{"compound": "VNi3Ga2", "space_group": "P4/mmm", "method": "r2SCAN", "mean Bader basin volume (V) [Å³]": 10.4, "mean Bader basin volume (Ni) [Å³]": 12.7, "mean Bader basin volume (Ga) [Å³]": 11.8}
{"compound": "magnesium aluminate spinel", "system": "uniaxially strained by -0.75% along [111]", "method": "r2SCAN", "reflectance at 589 nm [%]": 6.519, "refractive index at 589 nm": 1.686, "extinction coefficient at 589 nm": 0.000, "refractive index at 193 nm": 1.986, "extinction coefficient at 193 nm": 0.099, "observed": "unstrained MgAl2O4 (spinel, Fd-3m): refractive index 1.719 (at 589 nm, artificial)"}